Calculated properties

Calculations on tetragonal HfNbBi2 [P4mm] with r2SCAN+D4 yield a total magnetic moment of 0.00 μB per formula unit.

Calculations on monoclinic Mg2Ga2O3 [P21/m] with DFT-r2SCAN yield a M_tot per f.u. of 0.00 μ_B.

Calculations on hexagonal MgMn2Zn3Se6 [P-62m] with BLYP (remark: another spin order may be lower) yield a total spin moment per formula unit of 9.96 μB.

Calculations on rhombohedral VPbO2 [R-3m] with r2SCAN+rVV10 (remark: another spin order may be lower) yield a total spin moment per formula unit of 1.83 μB.

Calculations on hexagonal ErMgAg [P-62m] with DFT-r2SCAN (remark: 4f moments left out) yield a total magnetic moment per formula unit of 0.00 μB.

Calculations on BiGaGe10O24 [Cmm2] with DFT-r2SCAN yield a magnetic moment per formula unit of 0.00 μB.

Calculations on trigonal Ta2Co9Si [P-3m1] with DFT-r2SCAN (remark: the magnetic order is undecided) yield a total magnetic moment of 7.23 μB/formula unit.

Calculations on vanadium dioxide(M1) [P21/c] with r2SCAN+rVV10 yield a net moment of 1.00 μB/formula unit.

With DFT-PBE, we obtain for Nb5IrB2 [I4/mcm] a total spin moment of 0.00 μB/formula unit.

With DFT-PBEsol, we obtain for Co12Ni3Pd [P-6m2] (remark: another spin order may be lower) a magnetic moment per formula unit of 21.56 μB.

Calculations on TiNi6Al [P4/mmm] with DFT-PBEsol yield a M_tot per f.u. of 0.00 μ_B.

Calculations on orthorhombic Ca2MgNi2O6 [Amm2] with DFT-r2SCAN (remark: another spin order may be lower) yield a total magnetic moment of 2.00 μB per formula unit.

Calculations on monoclinic K3CoO3 [C2/m] with DFT-r2SCAN yield a net moment per formula unit of 0.00 μB.

Calculations on NaAgF2 [R-3m] with DFT-r2SCAN yield a magnetic moment of 0.00 μB/formula unit.

With DFT-PBE, we obtain for orthorhombic Ba2Co2Pd3Al4 [Cmce] a net magnetic moment of 0.00 μB per formula unit.

Calculations on K3Mg2VF9 [P-3m1] with r2SCAN+U yield a net moment of 3.0 μB/formula unit.

With DFT-r2SCAN, we obtain for monoclinic Cr3Ge5Se2Te6 [Cm] (remark: another spin order may be lower) a magnetic moment of 12.03 μB per formula unit.

With DFT-HSE06, we obtain for LuCo3 [R-3m] a total magnetic moment of 4.67 μB/formula unit.

Calculations on orthorhombic TmTe2 [Pnnm] with DFT-r2SCAN (remark: 4f moments left out) yield a total magnetic moment per formula unit of 0.00 μB.

Calculations on tetragonal LaNi2Si2 [I4/mmm] with DFT-r2SCAN yield a total spin moment of 0.00 μB/formula unit.

With DFT-r2SCAN, we obtain for cubic MgZn [Pm-3m] a magnetic moment of 0.00 μB per formula unit.

Calculations on tetragonal HgZn6BeTe8 [P-42m] with DFT-r2SCAN yield a total spin moment of 0.00 μB per formula unit.

With r2SCAN+rVV10, we obtain for tetragonal Ca3SnTe4 [P4/mmm] a total magnetic moment per formula unit of 0.00 μB.

With DFT-r2SCAN, we obtain for tetragonal MnZn2Ge [P4/mmm] a total moment μ_tot of 0.00 μB per formula unit.

Calculations on triclinic Ag2TaNbTe5 [P-1] with r2SCAN+rVV10 yield a total moment μ_tot of 0.00 μB per formula unit.

With r2SCAN+D4, we obtain for monoclinic BiXeF7 [P21/m] a total spin moment of 0.00 μB/formula unit.

Calculations on triclinic magnesium molybdate [P-1] with DFT-r2SCAN yield a total spin moment of 0.00 μB/formula unit.

With DFT-PBE, we obtain for tetragonal manganese nickel nitride [P4/mmm] a total spin moment of 4.67 μB/formula unit.

With r2SCAN+U, we obtain for monoclinic Tl3Zn2CrF9 [C2/m] a total magnetic moment of 4.00 μB/formula unit.

With r2SCAN+rVV10, we obtain for BiGeRuO6 [P312] a total spin moment of 0.00 μB per formula unit.

With HSEsol, we obtain for tetragonal Fe2Ni3Pt [P4/mmm] (remark: doubtful: it relaxed to a cell whose proportions differ from the given one's by over 8%; another spin order may be lower) a magnetic moment of 9.60 μB/formula unit.

Calculations on Ca2V2O7 [P41212] with DFT-r2SCAN yield a net magnetic moment of 0.00 μB/formula unit.